DFT results

crystal; space group; case; method; thermal-conductivity-weighted median phonon mean free path at room temperature from the BTE with a machine-learning interatomic potential [nm]
alpha-NaAlO2; -; temperature: 300; Boltzmann equation in PET-MAD (on a structure that the potential relaxed and DFT didn't); 13.3
tetragonal CuAlTe2; #122; temperature: 300; Boltzmann equation in PET-OMAD (on a structure that the potential relaxed and DFT didn't); 262.5
α-Na2S2; #189; temperature: 300; Boltzmann equation in PET-MAD (on a structure that the potential relaxed and DFT didn't); 9.5
AcI3; P63/m; temperature: 300; Boltzmann equation in PET-OMat (on a structure that the potential relaxed and DFT didn't); 8.2